Computed values

Crystal & Symmetry & System & Theory & Result \\
\hline
MnB$_2$O$_4$ & I$\bar{4}$ & double counting: following, kelvin: 600 & PBEsol+DMFT at 600 K & magnetic-ion PDOS normalized to the total DOS at the poorer DMFT gap edge (0 when the gap is absent or determined by a wide band) 61 %; mean persistent Mn moment (DMFT) 4.9 μB \\
aluminum osmium oxide (AlOsO$_4$) & Cmmm & - & r2SCAN & volume 9.9 Å^3/atom \\